non-crystalline Ta36Si14N50 (at.%)
functional: r2SCAN meta-GGA
remark: a learned potential made the glass
Kubo–Greenwood ρ_dc at room temperature: 680 μΩ cm